silver nickel oxide AgNi2O4 (R-3m) / hybrid DFT (HSE06) / calculated band gap: 0.00 eV
In4GaSb5 (I-4) / WC / calculated band gap: 0.00 eV; vs expt.: Ga0.2In0.8Sb (alloy, F-43m): band gap 0.23 eV (polycrystal, 300 K, electrical and optical)
rubidium gold iodide RbAuI6 (P-1) / hybrid DFT (HSE06) / calculated band gap: 1.33 eV
hafnium titanium carbide HfTi2C3 (P3m1) / hybrid DFT (HSE06) / calculated band gap: 1.03 eV
scandium cadmium bismuth oxide ScCd2BiO6 (R3) / hybrid DFT (HSE06) / calculated band gap: 2.63 eV
barium titanium platinum oxide Ba2TiPtO6 (Fm-3m), at the lattice parameters of Ba2ZrPtO6 / DFT (LDA) / calculated band gap: 0.65 eV
zirconium sulfide ZrS2 (P6_3mc) / DFT (LDA) / calculated band gap: 0.66 eV; vs expt.: ZrS2 (phase not stated): band gap 1.7 eV (bulk)
AlGa5B2N8 (P3m1), pressurized to 6 GPa / TASK / calculated band gap: 3.83 eV
cesium scandium selenide CsScSe2 (R-3m) / HSE03 / calculated band gap: 2.03 eV
BaTiO3 (P3m1) / LAK / calculated band gap: 2.36 eV; vs expt.: BaTiO3 (P4mm): band gap 3.3 eV
As2Se3 (C2/m) / HSE06+D3 / calculated band gap: 0.96 eV; vs expt.: As2Se3 (amorphous): optical gap 1.73 eV (optical absorption and reflectivity)
Ag2MgNiF6 (Fm-3m) / hybrid DFT (HSE06) / calculated band gap: 3.68 eV